Computed values

## InAs₀.₁₂₅P₀.₅₆₂₅Sb₀.₃₁₂₅/InAs₀.₂₅P₀.₄₃₇₅Sb₀.₃₁₂₅ interface, pseudomorphic on InAs₀.₁₈₇₅P₀.₅Sb₀.₃₁₂₅(001)
HSE06+SOC results
Ec(InAs₀.₂₅P₀.₄₃₇₅Sb₀.₃₁₂₅) - Ec(InAs₀.₁₂₅P₀.₅₆₂₅Sb₀.₃₁₂₅): -0.0379 eV
Ev(InAs₀.₁₂₅P₀.₅₆₂₅Sb₀.₃₁₂₅) - Ev(InAs₀.₂₅P₀.₄₃₇₅Sb₀.₃₁₂₅): -0.0375 eV

## BaSn₀.₅Ge₀.₅O₃/K₀.₅Na₀.₅TaO₃ interface, pseudomorphic on SrTiO₃(001)
a dielectric-dependent hybrid+SOC results
remark: this method failed a lab check: barrier for electrons
Ec(K₀.₅Na₀.₅TaO₃) - Ec(BaSn₀.₅Ge₀.₅O₃): 1.334 eV

## GaAs0.0625Sb0.9375/In0.0625Al0.9375As on InP(001)
HSE06+SOC results
Ec(In₀.₀₆₂₅Al₀.₉₃₇₅As) - Ec(GaAs₀.₀₆₂₅Sb₀.₉₃₇₅): -0.227 eV
Ev(GaAs₀.₀₆₂₅Sb₀.₉₃₇₅) - Ev(In₀.₀₆₂₅Al₀.₉₃₇₅As): 1.20 eV
theoretical band gap Eg of GaAs₀.₀₆₂₅Sb₀.₉₃₇₅: 0.688 eV
theoretical band gap Eg of In₀.₀₆₂₅Al₀.₉₃₇₅As: 1.66 eV

## Si0.25Ge0.75/Si0.90625Ge0.09375 on Si(001)
HSE06+SOC results
Ec(Si₀.₉₀₆₂₅Ge₀.₀₉₃₇₅) - Ec(Si₀.₂₅Ge₀.₇₅): -0.247 eV
Ev(Si₀.₂₅Ge₀.₇₅) - Ev(Si₀.₉₀₆₂₅Ge₀.₀₉₃₇₅): 0.685 eV
theoretical band gap Eg of Si₀.₂₅Ge₀.₇₅: 0.608 eV
theoretical band gap Eg of Si₀.₉₀₆₂₅Ge₀.₀₉₃₇₅: 1.05 eV

## Al0.875Ga0.125N/Al0.5625Ga0.4375N on AlN(0001)
HSE06+SOC results
Ec(Al₀.₅₆₂₅Ga₀.₄₃₇₅N) - Ec(Al₀.₈₇₅Ga₀.₁₂₅N): -0.487 eV
theoretical band gap Eg of Al₀.₈₇₅Ga₀.₁₂₅N: 5.327 eV
theoretical band gap Eg of Al₀.₅₆₂₅Ga₀.₄₃₇₅N: 4.539 eV

## In0.875Ga0.125As/Al0.5Ga0.5As0.25Sb0.75 on In0.375Al0.625As(001)
HSE06+SOC results
Ec(Al₀.₅Ga₀.₅As₀.₂₅Sb₀.₇₅) - Ec(In₀.₈₇₅Ga₀.₁₂₅As): 1.04 eV
Ev(In₀.₈₇₅Ga₀.₁₂₅As) - Ev(Al₀.₅Ga₀.₅As₀.₂₅Sb₀.₇₅): -0.338 eV
theoretical band gap Eg of In₀.₈₇₅Ga₀.₁₂₅As: 0.376 eV
theoretical band gap Eg of Al₀.₅Ga₀.₅As₀.₂₅Sb₀.₇₅: 1.08 eV

## KTa₀.₅Nb₀.₅O₃/SrHfO₃ interface, pseudomorphic on SrHfO₃(001)
a dielectric-dependent hybrid+SOC results
remark: this method failed a lab check: barrier for electrons
Ec(SrHfO₃) - Ec(KTa₀.₅Nb₀.₅O₃): 2.728 eV

## Hg0.5625Cd0.4375Se/Hg0.1875Mg0.8125S0.4375Te0.5625 on ZnTe(001)
HSE06+SOC results
Ec(Hg₀.₁₈₇₅Mg₀.₈₁₂₅S₀.₄₃₇₅Te₀.₅₆₂₅) - Ec(Hg₀.₅₆₂₅Cd₀.₄₃₇₅Se): 1.450 eV
Ev(Hg₀.₅₆₂₅Cd₀.₄₃₇₅Se) - Ev(Hg₀.₁₈₇₅Mg₀.₈₁₂₅S₀.₄₃₇₅Te₀.₅₆₂₅): 0.154 eV
theoretical band gap Eg of Hg₀.₅₆₂₅Cd₀.₄₃₇₅Se: 0.393 eV
theoretical band gap Eg of Hg₀.₁₈₇₅Mg₀.₈₁₂₅S₀.₄₃₇₅Te₀.₅₆₂₅: 1.997 eV

## InGaAs (In content 43.75%)/InAsP (P content 56.25%) interface, pseudomorphic on InP(001)
HSE06+SOC results
Ec(InAs₀.₄₃₇₅P₀.₅₆₂₅) - Ec(In₀.₄₃₇₅Ga₀.₅₆₂₅As): 0.099 eV
Ev(In₀.₄₃₇₅Ga₀.₅₆₂₅As) - Ev(InAs₀.₄₃₇₅P₀.₅₆₂₅): 0.170 eV
theoretical band gap Eg of In₀.₄₃₇₅Ga₀.₅₆₂₅As: 0.627 eV
theoretical band gap Eg of InAs₀.₄₃₇₅P₀.₅₆₂₅: 0.896 eV

## In₀.₁₈₇₅Al₀.₈₁₂₅As₀.₃₇₅Sb₀.₆₂₅/GaAsSb (Sb content 93.75%) interface, pseudomorphic on GaAs₀.₀₆₂₅Sb₀.₉₃₇₅(001)
HSE06+SOC results
Ec(GaAs₀.₀₆₂₅Sb₀.₉₃₇₅) - Ec(In₀.₁₈₇₅Al₀.₈₁₂₅As₀.₃₇₅Sb₀.₆₂₅): -0.384 eV
Ev(In₀.₁₈₇₅Al₀.₈₁₂₅As₀.₃₇₅Sb₀.₆₂₅) - Ev(GaAs₀.₀₆₂₅Sb₀.₉₃₇₅): -0.522 eV
theoretical band gap Eg of In₀.₁₈₇₅Al₀.₈₁₂₅As₀.₃₇₅Sb₀.₆₂₅: 1.47 eV
theoretical band gap Eg of GaAs₀.₀₆₂₅Sb₀.₉₃₇₅: 0.561 eV

## AlAs0.8125P0.1875/AlAs0.5625P0.4375 on GaAs(001)
HSE06+SOC results
Ec(AlAs₀.₅₆₂₅P₀.₄₃₇₅) - Ec(AlAs₀.₈₁₂₅P₀.₁₈₇₅): -0.126 eV
Ev(AlAs₀.₈₁₂₅P₀.₁₈₇₅) - Ev(AlAs₀.₅₆₂₅P₀.₄₃₇₅): 0.081 eV
theoretical band gap Eg of AlAs₀.₈₁₂₅P₀.₁₈₇₅: 1.959 eV
theoretical band gap Eg of AlAs₀.₅₆₂₅P₀.₄₃₇₅: 1.914 eV

## GaN/In0.125Ga0.875N on In0.125Ga0.875N(0001)
HSE06+SOC results
Ec(In₀.₁₂₅Ga₀.₈₇₅N) - Ec(GaN): -0.291 eV
theoretical band gap Eg of GaN: 3.04 eV
theoretical band gap Eg of In₀.₁₂₅Ga₀.₈₇₅N: 2.69 eV